Calculated properties

crystal & symmetry & theory & result \\
\hline
AuSn2Bi2 & C222 & DFT (r2SCAN) & volume of the conventional unit cell 559.5 Å³; number of formula units Z 4 \\
AlN & Fm-3m & DFT (PBE) & volume of the conventional unit cell 67.72 Å³; number of formula units Z 4; volume per atom 8.465 Å³ \\
FeTiB$_{2}$O$_{6}$ & C2/c & r²SCAN+U & volume of the conventional unit cell 339.2 Å³; number of atoms in the cell 40; volume per atom 8.480 Å³ \\
YSc2AlN4 & P1 & DFT (LDA) & volume of the conventional unit cell 180.3 Å³; number of formula units Z 2 \\